Simulation summary

crystal & system & theory & DFT energy gap at the PBEsol level [eV] & measured \\
\hline
rutile NbO$_{2}$ & compare: structure & GGA-PBEsol & 0.00 & NbO2 (I41/a): band gap = 0.88 eV \\